Q: What does r²SCAN+rVV10 give for BiTe2 (P-3m1)?
A: The unit cell volume is 99.81 Å³ and the number of atoms in the cell is 3.

Task: estimate the DFT (PBEsol) result for CdZnSiO4 (I212121).
Answer: volume of the conventional unit cell (Z = 4) 349.5 Å³

Task: estimate the r2SCAN meta-GGA result for Ba2Au3Ga4Si (P-4m2).
Answer: conventional cell volume (10 atoms) 224.7 Å³

Q: What does DFT (PBEsol) give for Sc5Hf3N8 (R-3m)?
A: The cell volume (hexagonal axes, 48 atoms) is 538.1 Å³ and the volume per atom is 11.21 Å³.

Task: estimate the HSE06 hybrid DFT result for LuPaO4 (P4/mmm).
Answer: unit cell volume (6 atoms) 74.76 Å³ and volume per atom 12.46 Å³

Q: What does r2SCAN meta-GGA give for Y4InCu3 (Im-3m)?
A: The conventional cell volume (Z = 2) is 361.3 Å³.

Q: What does r2SCAN meta-GGA give for hexagonal WO3 (P6/mmm)?
A: The conventional cell volume is 179.2 Å³, the number of formula units Z is 3 and the volume per atom is 14.93 Å³.

Q: What does BLYP give for SrCa2Mg6Sb6 (P-31m)?
A: The cell volume (15 atoms) is 461.1 Å³.

Task: estimate the r²SCAN+rVV10 result for Ag8Cd (I4/mmm).
Answer: cell volume V (18 atoms) 309.9 Å³

Q: What does r²SCAN+U give for CuCoO2 (C2/m)?
A: The volume of the conventional unit cell is 79.20 Å³ and the number of formula units Z is 2.

Q: What does r2SCAN meta-GGA give for V4AlZn5 (P1)?
A: The unit cell volume (10 atoms) is 137.2 Å³.

Task: estimate the DFT (PBEsol) result for TiAg2Al (Fm-3m).
Answer: volume of the conventional unit cell (16 atoms) 257.8 Å³ and volume per atom 16.12 Å³

Task: estimate the PET-OMAD-S (machine-learned potential) result for Pt4Si3Ge (Pm).
Answer: volume of the conventional unit cell 121.5 Å³, number of formula units Z 1 and volume per atom 15.19 Å³

Q: What does DFT-LDA give for InBrI2 (P-1)?
A: The unit cell volume (Z = 2) is 312.8 Å³.

Task: estimate the r2SCAN meta-GGA result for GaAlAs2 (P3m1).
Answer: unit-cell volume 91.32 Å³ and number of formula units Z 1

Q: What does r²SCAN+SOC give for TiTaNb4N6 (P-6m2)?
A: The conventional cell volume (12 atoms) is 125.5 Å³.

Task: estimate the DFT (PBEsol) result for B2PN (I-42d).
Answer: volume of the unit cell 136.0 Å³ and number of formula units Z 4

Task: estimate the r2SCAN meta-GGA result for BC2N (R3m).
Answer: volume of the conventional unit cell (hexagonal axes, Z = 3) 69.84 Å³

Task: estimate the r2SCAN meta-GGA result for La3O3Cl (R-3).
Answer: unit cell volume (hexagonal axes, 42 atoms) 913.5 Å³ and volume per atom 21.75 Å³

Task: estimate the rVV10 result for InAl3Se4 (P6_3mc).
Answer: conventional cell volume 429.5 Å³ and number of formula units Z 2

Task: estimate the DFT (PBEsol) result for Hf5C4O (R-3m).
Answer: unit-cell volume (hexagonal axes, Z = 3) 365.0 Å³

Task: estimate the r2SCAN meta-GGA result for Y2CoP (P2_1/m).
Answer: volume of the unit cell (Z = 2) 164.7 Å³ and volume per atom 20.59 Å³

Task: estimate the r2SCAN meta-GGA result for YAuO2 (P6_3/mmc).
Answer: unit cell volume 132.0 Å³ and number of formula units Z 2

Task: estimate the DFT (PBEsol) result for Ca3S2Se (P-6m2).
Answer: volume of the unit cell (Z = 1) 141.4 Å³

Q: What does r²SCAN+rVV10 give for LaMn2GeN (Cmcm)?
A: The cell volume (20 atoms) is 328.6 Å³ and the volume per atom is 16.43 Å³.

Q: What does MACE-MPA-0 (machine-learned potential) give for K3MoO3F3 (R3)?
A: The conventional cell volume (hexagonal axes) is 556.0 Å³, the number of atoms in the cell is 30 and the volume per atom is 18.53 Å³.

Task: estimate the EAM (force field) result for Co4NiAl5 (P4/mmm).
Answer: volume of the conventional unit cell (10 atoms) 131.2 Å³ and volume per atom 13.12 Å³

Task: estimate the r2SCAN meta-GGA result for LiBaSn3 (I4mm).
Answer: conventional cell volume 288.2 Å³ and number of atoms in the cell 10

Task: estimate the r2SCAN meta-GGA result for KTlBiF6 (P3).
Answer: volume of the conventional unit cell 272.0 Å³ and number of atoms in the cell 18

Q: What does r²SCAN+rVV10 give for ZrCoGe2 (Cmcm)?
A: The cell volume (16 atoms) is 253.3 Å³ and the volume per atom is 15.83 Å³.

Q: What does r2SCAN meta-GGA give for Sn2Ta2O7 (Fd-3m)?
A: The cell volume is 1201 Å³, the number of formula units Z is 8 and the volume per atom is 13.65 Å³.

Task: estimate the r2SCAN meta-GGA result for K2W7N12 (P-31m).
Answer: volume of the unit cell 257.9 Å³, number of formula units Z 1 and volume per atom 12.28 Å³